Calculated properties

* TaLuN2F2 (space group P-4m2): DFT (PBE) unit-cell volume 72.35 Å³, number of formula units Z 1
* MnCuZnP2 (space group P42/nmc): r2SCAN+rVV10 conventional cell volume 668.0 Å³, number of atoms in the cell 40